Simulation summary

Ga2Zn2YLa (P-3m1) / DFT-r2SCAN / permittivity at 633 nm (ε1): -0.69 / permittivity at 633 nm (ε2): 15
NbMoN (P4/nmm), -1% biaxial strain in the (001) plane / MACE-MPA-0 (machine-learned potential) / lowest optical phonon at the zone centre (negative if imaginary): 96.38 cm⁻¹
TiFr2Te3O12 (R-3m) / DFT-r2SCAN / electrons per atom (filled shells, O 2p): 5.0 / band centre from the valence band top (filled shells, O 2p): -2.30 eV
LaAgPoS (R-3m) / r2SCAN+rVV10 / energy above hull: 56 meV/atom / cohesive energy: 4.58 eV/atom / density: 6.99 g/cm³ / formation energy with spin-orbit coupling: -1.303 eV/atom
CaSnS3 (R-3) / DFT-r2SCAN / mean Bader basin volume (Ca): 13.7 Å³ / mean Bader basin volume (Sn): 14.9 Å³ / mean Bader basin volume (S): 30.5 Å³
Ti4CuC2S (P-6m2) / DFT-r2SCAN / states at the Fermi level per eV per atom of its element (Ti 3d): 0.69 / states at the Fermi level per eV per atom of its element (Cu 3d): 0.13 / states at the Fermi level per eV per atom of its element (C 2p): 0.064 / states at the Fermi level per eV per atom of its element (S 3p): 0.031
Fe2Al9 (P21/c) / DFT-r2SCAN / resistivity times mean free path along worst axis: 48.6 ×10⁻¹⁶ Ω m² / spin polarisation of current: 58 %
SnTaZr (P4/nmm) / DFT-HSE06 / density of states within about 0.2 eV of the Fermi level: 0.387 states/eV per atom